Calculated properties

r2SCAN run on tetragonal TiCuSi2 (I4/mmm) finished: ⟨ε2^inter⟩ (800–2500 nm) = 32
r2SCAN run on monoclinic Ba2Ru2Ge2C (C2/m) finished: ⟨ε2^inter⟩ (800–2500 nm) = 16